Crystal	Symmetry	System	Functional	Result	expt.
monoclinic Y<sub>4</sub>CuSeS<sub>2</sub>	P2/m, no. 10	-	DFT (r2SCAN)	volume 22.4 Å³/atom	-
tetragonal ordered AlP<sub>0.8</sub>As<sub>0.2</sub>	I-4m2, no. 119	-2.4% uniaxial strain along [100]	DFT (r2SCAN)	calculated E<sub>g</sub> (direct) 1.820 eV	-
triclinic InVO(PO<sub>4</sub>)	P-1, no. 2	-	r²SCAN+U	m*<sub>DOS</sub> (electrons) 5.0 mₑ; N<sub>c</sub> at room temperature 2.8e+20 cm⁻³; energy separation to the next conduction band of the same spin 0.09 eV; valence-band hole effective mass 23 mₑ; valence-band density-of-states effective mass 18 mₑ; hole effective density of states (Nv) at room temperature 1.8e+21 cm⁻³	-
AgSe4	P21/c	-	r²SCAN+rVV10	real part ε<sub>1</sub> of the complex permittivity for 633 nm light -2.8; absorptive part ε<sub>2</sub> of the complex permittivity for 633 nm light 11	-
cubic YGG	Ia-3d, no. 230	-	revPBE+D3	second-order elastic constant C<sub>33</sub> 260 GPa; second-order elastic constant C<sub>44</sub> 85.7 GPa; second-order elastic constant C<sub>66</sub> 85.7 GPa	C44 95.52 GPa (garnet, single crystal)
tetragonal zinc indium selenide	P-42m, no. 111	-	r²SCAN+rVV10	shear elastic modulus 21.6 GPa; Young's modulus of elasticity 55.4 GPa; Poisson's ratio ν 0.28; mass density 5.40 g cm⁻³; K 42.7 GPa; universal elastic anisotropy (A<sub>U</sub>) 1.1	ZnIn2Se4 (defect chalcopyrite, I-4): density 5.44 g/cm³
monoclinic Rb<sub>6</sub>AuBr<sub>2</sub>Cl<sub>3</sub>	C2/m, no. 12	-	r²SCAN+rVV10 shifted to the HSE06 gap	refractive index at 589 nm nearly normal to the bc plane 1.72; refractive index n for 589 nm light polarised at 5° to the c axis 1.72; refractive index along the b axis at 589 nm 1.74	-
cubic K<sub>6</sub>SrCl<sub>8</sub>	Fm-3m, no. 225	-	r²SCAN+rVV10	calculated bandgap 5.93 eV	-
orthorhombic thallic fluoride	Pnma, no. 62	-	DFT (r2SCAN)	root mean square displacement (RMSD) of Tl along the crystallographic a axis at 298 K 0.074 Å; rms displacement of Tl along the b axis at 298 K 0.089 Å; rms thermal displacement of Tl atoms parallel to c at 298 K 0.090 Å; root mean square displacement (RMSD) of F along the crystallographic a axis at 298 K 0.107 Å; rms displacement of F along the b axis at 298 K 0.112 Å; rms thermal displacement of F atoms parallel to c at 298 K 0.114 Å	-
Na3Sc2InS6	C2/m	-	r²SCAN shifted to the HSE06 gap	refractive index in the long-wavelength limit 2.34; high-frequency dielectric constant 5.49; real part of the complex refractive index at 589 nm 2.49; static electronic birefringence 0.163; Δn(589 nm) 0.227; Abbe number 11	-
tetragonal ordered BaZn<sub>2</sub>Sn<sub>0.5</sub>Si<sub>1.5</sub>	P-4m2, no. 115	-	DFT (r2SCAN)	free-carrier plasma frequency 4.48 eV; r.m.s. Fermi speed 9.59 ×10⁵ m/s; figure of merit ρ<sub>0λ</sub> 25.8 ×10⁻¹⁶ Ω m²; ħω_p,min 1.14 eV; ω<sub>p</sub>,max 5.42 eV; figure of merit ρλ along the optimal transport axis 17.9 ×10⁻¹⁶ Ω m²	-
monoclinic NiRu<sub>2</sub>Ir<sub>6</sub>	C2/m, no. 12	-	DFT (r2SCAN)	imaginary dielectric function ε<sub>2</sub> (interband only) at 3 eV 21; imaginary dielectric function ε<sub>2</sub> (interband only) at 5 eV 6.2	-